| compound | space group | system | measured | functional | remark | electron effective mass [m_0] |
|---|---|---|---|---|---|---|
| KCo2Se3 | P21/m | - | - | r2SCAN meta-GGA | - | 8.80 |
| C24H26Br2Si2 | No. 2 | - | - | r2SCAN+rVV10 | - | 26.00 |
| Sr3BCNCl2 | No. 62 | - | - | r2SCAN meta-GGA | - | 0.63 |
| NiInGaF6 | P312 | - | - | r2SCAN+U | - | 4.20 |
| tetragonal Ru2Si3 | No. 116 | - | Ru2Si3 (orthorhombic, Pbcn): electron mass = 3.9 m_e (derived from temperature dependence of transport, Hall mobility and Seebeck) | r2SCAN meta-GGA | - | 1.40 |
| PbHCl3 | P-1 | - | - | r2SCAN+rVV10 | - | 1.30 |
| Mg2Cd3SSe4 | No. 160 | - | - | vdW-DF2 | - | 0.09 |
| LiTaOsSi | No. 216 | - | - | mBEEF | - | 0.31 |
| K4VP2S9 | No. 33 | - | - | r2SCAN+rVV10 | - | 16.00 |
| Na2Li2SnO4 | No. 12 | - | - | revTPSS | - | 0.38 |
| CsNaWS4 | No. 11 | - | - | r2SCAN+rVV10 | - | 1.30 |
| YSc2In3Te4S2 | No. 5 | - | - | r2SCAN+SOC | - | 1.08 |
| CsRbZnS | No. 216 | - | - | DFT (PBEsol) | - | 0.33 |
| KAgSn2Cl6 | P1 | - | - | r2SCAN+rVV10 | - | 1.10 |
| ScIn2N3 | P-3m1 | - | - | r2SCAN meta-GGA | - | 0.17 |
| K2UPuN4 | No. 10 | - | - | r2SCAN meta-GGA | - | 8.30 |
| CsNaSeO4 | No. 173 | - | - | r2SCAN meta-GGA | - | 0.56 |
| LiTaSe3 | No. 161 | - | - | MN12-L | - | 0.41 |
| Li2TlAlSe4 | I-4 | - | - | r2SCAN+rVV10 | - | 0.37 |
| K2GeH6 | No. 164 | - | - | r2SCAN meta-GGA | - | 0.41 |
| C5H6OS | P21/c | - | - | r2SCAN+rVV10 | - | 4.80 |
| Fr2EuCl4 | No. 139 | - | - | r2SCAN+rVV10 | - | 0.40 |
| Mg6NiMnO8 | P4/mmm | - | - | r2SCAN+U | - | 3.20 |
| Ce2HfO6 | No. 164 | uniaxial strain ∥ [0001]: -2% | - | LAK | doubtful | 4.60 |
| Lu2V2O7 | No. 1 | - | - | r2SCAN+U | - | 7.70 |
| AlB7P8 | No. 156 | - | - | r2SCAN meta-GGA | - | 0.33 |
| LiH6I | Immm | - | - | r2SCAN+rVV10 | - | 0.96 |
| CsCo2AsBr8 | No. 148 | - | - | r2SCAN+U+rVV10 | - | 11.00 |
| C10H10N6 | No. 2 | - | - | r2SCAN+rVV10 | - | 7.80 |
| RbAu3Si | No. 160 | - | - | rSCAN | doubtful: the gap is so narrow that the bands may be inverted | 0.27 |
| Ce2ThO6 | No. 71 | - | - | r2SCAN meta-GGA | - | 9.80 |
| Fe9Ga7O24 | P1 | - | - | r2SCAN+U | - | 12.00 |